Simulation summary

When GeCSi6 in Cm, #8 is calculated with r²SCAN, the volume of the conventional unit cell is 282.4 Å³ and the number of formula units Z is 2.
We ran Tersoff (force field) on SiGe in P3m1, #156 and found that its volume of the conventional unit cell is 255.3 Å³, its number of formula units Z is 6 and its volume per atom is 21.28 Å³.
We ran GGA-PBEsol on wurtzite GaAs in P63mc and found that its volume of the conventional unit cell (Z = 2) is 92.05 Å³.
When V6TaMo in P4/mmm is calculated with PET-OMAD-S (machine-learned potential), the volume of the conventional unit cell is 110.6 Å³, the number of formula units Z is 1 and the volume per atom is 13.82 Å³.
We ran GGA-PBE on RuGa3 in P4_2/mnm, #136 and found that its volume of the conventional unit cell is 289.3 Å³ and its number of atoms in the cell is 16.
We ran SevenNet-l3i5 (machine-learned potential) on InAlBi2 in P3m1 and found that its volume of the conventional unit cell is 148.4 Å³, its number of atoms in the cell is 4 and its volume per atom is 37.11 Å³.
When RbPaV2O7 in P4/mmm, #123 is calculated with r²SCAN, the volume of the conventional unit cell (11 atoms) is 147.0 Å³.
We ran GGA-PBEsol on MgCd3Cu2O6 in P3m1, #156 and found that its volume of the conventional unit cell (12 atoms) is 161.4 Å³.
We ran HSE on Sc2S2Te in Immm, #71 and found that its volume of the conventional unit cell is 251.0 Å³, its number of atoms in the cell is 10 and its volume per atom is 25.10 Å³.
When Co2TeSe3 in C2/m is calculated with r2SCAN+rVV10, the volume of the conventional unit cell is 455.3 Å³ and the number of atoms in the cell is 24.
When Y3AgZn2 in P4/mmm, #123 is calculated with AM05, the volume of the conventional unit cell is 133.5 Å³ and the number of atoms in the cell is 6.
When FeCo2 in I4/mmm, #139 is calculated with r²SCAN, the volume of the conventional unit cell (6 atoms) is 67.38 Å³ and the volume per atom is 11.23 Å³.